Calculated properties

HfO2 (Pbcn), at 6 GPa by DFT (PBE) -> effective mass of electrons 1.01 m₀
Bi2O2S (P-3m1, No. 164) by PET-OMAD-S (machine-learned potential) -> Hill-averaged shear modulus G_H 40.90 GPa, Young's modulus (Voigt–Reuss–Hill average) 108.3 GPa, C11 145.5 GPa, C12 80.38 GPa, C13 79.45 GPa, C33 150.3 GPa